First-principles data

According to r²SCAN, the palladium indium selenide Pd₁₇In₄Se₄ (I4/m) has a Fermi-level DOS projected onto Pd 4d orbitals (per eV per Pd atom) of 0.39, a Fermi-level DOS projected onto In 5s orbitals (per eV per In atom) of 0.12, a Fermi-level DOS projected onto In 5p orbitals (per eV per In atom) of 0.21 and a Fermi-level DOS projected onto Se 4p orbitals (per eV per Se atom) of 0.74. According to r²SCAN, the niobium cobalt phosphide NbCo₂P (Pnma) has a Fermi-level DOS projected onto Nb 4d orbitals (per eV per Nb atom) of 0.56, a Fermi-level DOS projected onto Co 3d orbitals (per eV per Co atom) of 0.68 and a Fermi-level DOS projected onto P 3p orbitals (per eV per P atom) of 0.12. At the r²SCAN level, the Y-Ag-Al compound YAgAl (C2/m) shows a Fermi-level DOS projected onto Y 4d orbitals (per eV per Y atom) of 0.81, a Fermi-level DOS projected onto Ag 4d orbitals (per eV per Ag atom) of 0.056 and a Fermi-level DOS projected onto Al 3p orbitals (per eV per Al atom) of 0.43. At the r²SCAN level, the La-Ag-Au compound La₆AgAu (I4/mmm) shows a Fermi-level DOS projected onto La 5d orbitals (per eV per La atom) of 0.90, a Fermi-level DOS projected onto La 4f orbitals (per eV per La atom) of 0.10, a Fermi-level DOS projected onto Ag 4d orbitals (per eV per Ag atom) of 0.050 and a Fermi-level DOS projected onto Au 5d orbitals (per eV per Au atom) of 0.085. According to r²SCAN, the samarium nickel germanide SmNiGe₂ (Cmcm) has a Fermi-level DOS projected onto Sm 5d orbitals (per eV per Sm atom) of 0.49, a Fermi-level DOS projected onto Ni 3d orbitals (per eV per Ni atom) of 0.49, a Fermi-level DOS projected onto Ge 4s orbitals (per eV per Ge atom) of 0.053 and a Fermi-level DOS projected onto Ge 4p orbitals (per eV per Ge atom) of 0.23. At the r²SCAN level, the zirconium iridium nitride Zr₆IrN₄ (Cmcm) shows a Fermi-level DOS projected onto Zr 4d orbitals (per eV per Zr atom) of 0.48, a Fermi-level DOS projected onto Ir 5d orbitals (per eV per Ir atom) of 0.46 and a Fermi-level DOS projected onto N 2p orbitals (per eV per N atom) of 0.093. At the r²SCAN+rVV10 level, the lanthanum bismuth oxide La₉Bi₅O₅ (P4/n) shows a Fermi-level DOS projected onto La 5d orbitals (per eV per La atom) of 0.57, a Fermi-level DOS projected onto La 4f orbitals (per eV per La atom) of 0.074, a Fermi-level DOS projected onto Bi 6s orbitals (per eV per Bi atom) of 0.003, a Fermi-level DOS projected onto Bi 6p orbitals (per eV per Bi atom) of 0.065 and a Fermi-level DOS projected onto O 2p orbitals (per eV per O atom) of 0.026. According to r²SCAN, the hafnium ruthenium silicide Hf₂Ru₃Si₄ (C2/c) has a Fermi-level DOS projected onto Hf 5d orbitals (per eV per Hf atom) of 0.50, a Fermi-level DOS projected onto Ru 4d orbitals (per eV per Ru atom) of 0.49 and a Fermi-level DOS projected onto Si 3p orbitals (per eV per Si atom) of 0.11. At the r²SCAN level, the La-Co-Ga compound La₂Co₃Ga (Fmmm) shows a Fermi-level DOS projected onto La 5d orbitals (per eV per La atom) of 0.49, a Fermi-level DOS projected onto La 4f orbitals (per eV per La atom) of 0.070, a Fermi-level DOS projected onto Co 3d orbitals (per eV per Co atom) of 0.54, a Fermi-level DOS projected onto Ga 4s orbitals (per eV per Ga atom) of 0.047 and a Fermi-level DOS projected onto Ga 4p orbitals (per eV per Ga atom) of 0.57. At the r²SCAN level, the Ni-Rh-Pt compound Ni₂Rh₃Pt₄ (C2/m) shows a Fermi-level DOS projected onto Ni 3d orbitals (per eV per Ni atom) of 1.27, a Fermi-level DOS projected onto Rh 4d orbitals (per eV per Rh atom) of 1.30 and a Fermi-level DOS projected onto Pt 5d orbitals (per eV per Pt atom) of 0.87. At the r²SCAN level, Au3Zn (I41/acd) shows a Fermi-level DOS projected onto Au 5d orbitals (per eV per Au atom) of 0.054 and a Fermi-level DOS projected onto Zn 3d orbitals (per eV per Zn atom) of 0.003. At the r²SCAN level, the manganese ruthenium gallium germanide Mn₂Ru₄GaGe (R-3m) shows a Fermi-level DOS projected onto Mn 3d orbitals (per eV per Mn atom) of 0.55, a Fermi-level DOS projected onto Ru 4d orbitals (per eV per Ru atom) of 0.73, a Fermi-level DOS projected onto Ga 4s orbitals (per eV per Ga atom) of 0.012, a Fermi-level DOS projected onto Ga 4p orbitals (per eV per Ga atom) of 0.068, a Fermi-level DOS projected onto Ge 4s orbitals (per eV per Ge atom) of 0.010 and a Fermi-level DOS projected onto Ge 4p orbitals (per eV per Ge atom) of 0.061.